First-principles data

Zr₃GaC₂ (P6₃/mmc, no. 194) was studied in r2SCAN, where its CIE L* equals 75, its a* coordinate in CIELAB color space equals -2, its b* equals 4 and its CIELAB chroma C* equals 5.
Within r2SCAN, Pd₄Au₃Sb₂ (C2/m, no. 12) is found to have a CIE L* of 80, an a* coordinate in CIELAB color space of 0.00, a b* of 6 and a CIELAB chroma C* of 6.
Within r2SCAN, YCu₄In₆ (I4̄2m, no. 121) is found to have a CIE L* of 87, an a* coordinate in CIELAB color space of 0.00, a b* of -1 and a CIELAB chroma C* of 1.
Within r2SCAN, Ti₂GaGe (P2₁/m, no. 11) is found to have a CIE L* of 75, an a* coordinate in CIELAB color space of 0.00, a b* of 1 and a CIELAB chroma C* of 1.
Ba₂Zn₃ (Cmcm, no. 63) was studied in r2SCAN, where its CIE L* equals 84, its a* coordinate in CIELAB color space equals 0.00, its b* equals 19 and its CIELAB chroma C* equals 19.
Ba₂Au₃Zn₄In (P4̄m2, no. 115) was studied in r2SCAN, where its CIE L* equals 84, its a* coordinate in CIELAB color space equals 0.00, its b* equals 5 and its CIELAB chroma C* equals 5.
Within r2SCAN, MgZr₂N₃ (Pnma, no. 62) is found to have a CIE L* of 47, an a* coordinate in CIELAB color space of 39, a b* of 0.00 and a CIELAB chroma C* of 39.
Within r2SCAN+rVV10, CaLaCu (I4mm, no. 107) is found to have a CIE L* of 81, an a* coordinate in CIELAB color space of -1, a b* of 6 and a CIELAB chroma C* of 6.
Within r2SCAN, CaNiGa₄ (Cmcm, no. 63) is found to have a CIE L* of 85, an a* coordinate in CIELAB color space of 0.00, a b* of 4 and a CIELAB chroma C* of 4.
HfTaCu (P4/nmm) was studied in r2SCAN, where its CIE L* equals 77, its a* coordinate in CIELAB color space equals -1, its b* equals -2 and its CIELAB chroma C* equals 2.
Within r2SCAN+rVV10, Sn₃Se₂S (P3̄m1, no. 164) is found to have a CIE L* of 82, an a* coordinate in CIELAB color space of 0.00, a b* of -5 and a CIELAB chroma C* of 5.
Within r2SCAN, Cu₄Au₃Al (P4/mmm, no. 123) is found to have a CIE L* of 88, an a* coordinate in CIELAB color space of 0.00, a b* of 10 and a CIELAB chroma C* of 10.